Simulation summary

Crystal  Space group  Functional  Result
MnP-type AsMo  -  GGA-PBEsol  volume of the conventional unit cell (8 atoms) 127.0 Å³
NbRuSi  #216  GGA-PBEsol  unit cell volume (12 atoms) 200.8 Å³